First-principles data

Calculations on the lithium palladium platinum hydride Li2PdPtH6 [#148] with r2SCAN yield a Pd 4d PDOS per atom integrated over occupied states of 9.4, a palladium 4d band centre (filled states only, Fermi level at zero) of -3.56 eV, a Pt 5d PDOS per atom integrated over occupied states of 8.9, a platinum 5d band centre (filled states only, Fermi level at zero) of -4.83 eV, a H 1s PDOS per atom integrated over occupied states of 1.2 and a hydrogen 1s band centre (filled states only, Fermi level at zero) of -6.29 eV. With r2SCAN, we obtain for β-AlCaF6Na an Al 3p PDOS per atom integrated over occupied states of 0.5, a band center ε_3p − E_VBM of occupied Al states of -2.62 eV, a F 2p PDOS per atom integrated over occupied states of 5.7 and a band center ε_2p − E_VBM of occupied F states of -1.28 eV. Calculations on C14H24CuN2O10S4 [#2] with r2SCAN+rVV10 yield a N 2p PDOS per atom integrated over occupied states of 3.6, a band center ε_2p − E_VBM of occupied N states of -5.17 eV, a H 1s PDOS per atom integrated over occupied states of 0.6, a band center ε_1s − E_VBM of occupied H states of -5.81 eV, a Cu 3d PDOS per atom integrated over occupied states of 9.3 and a band center ε_3d − E_VBM of occupied Cu states of -1.90 eV. Calculations on the cerium nickel arsenide CeNiAs [#187] with r2SCAN yield an As 4s PDOS per atom integrated over occupied states of 1.5, an arsenic 4s band centre (filled states only, Fermi level at zero) of -11.45 eV, an As 4p PDOS per atom integrated over occupied states of 3.7 and an arsenic 4p band centre (filled states only, Fermi level at zero) of -3.60 eV.